Calculated properties

r²SCAN run on Mg₄VO₅ [I4/m] finished: mean-field estimate of the ordering temperature = 192 K, ΘCW = -209 K, bandwidth of spin-wave excitations = 35 meV, maximum spin-wave velocity = 22 km s⁻¹
r²SCAN run on Ba2MnS3 [Cmcm] finished: mean-field estimate of the ordering temperature = 183 K, ΘCW = -219 K, bandwidth of spin-wave excitations = 21 meV, maximum spin-wave velocity = 13 km s⁻¹; vs expt.: Ba2MnS3 (K2AgI3 type, Pnma): Curie-Weiss temperature -210 K (Curie-Weiss fit above 300 K, magnetic susceptibility)
r²SCAN run on KMnSe₂ [P-1] (remark: With all its spins parallel, the crystal lies 47 meV per spin above this order in r2SCAN+rVV10, which is far less than in the model. So its spins don't follow the model, and none of these values can be relied on) finished: mean-field estimate of the ordering temperature = 796 K, ΘCW = -906 K
r2SCAN+U run on Sr₂Ni(BO₃)₂ [C2/m] finished: mean-field estimate of the ordering temperature = 30 K, ΘCW = -28 K, bandwidth of spin-wave excitations = 8.1 meV, maximum spin-wave velocity = 5.7 km s⁻¹